## Tl2TeCl4 in I4/mmm
DFT-r2SCAN results
conventional cell volume: 453.9 Å³
number of formula units Z: 2

## breyite (CaSiO3)
DFT-r2SCAN results
unit cell volume (Z = 6): 375.9 Å³

## Ni3Nb in P6_3/mmc
mBEEF results
unit cell volume (8 atoms): 94.90 Å³

## B2 CoGa in Pm-3m
DFT-r2SCAN results
unit cell volume (Z = 1): 23.30 Å³
volume per atom: 11.65 Å³

## akimotoite (MgSiO3) in R-3
DFT-PBEsol results
conventional cell volume (hexagonal axes): 268.6 Å³
number of formula units Z: 6

## Ca2NaKBr6 in R3
DFT (LDA) results
cell volume (hexagonal axes): 917.1 Å³
number of atoms in the cell: 30
volume per atom: 30.57 Å³

## Rh2Hf in Pnma
DFT-r2SCAN results
cell volume V: 189.7 Å³
number of formula units Z: 4

## Mn in Fm-3m
DFT-PBEsol results
unit-cell volume: 41.44 Å³
number of atoms in the cell: 4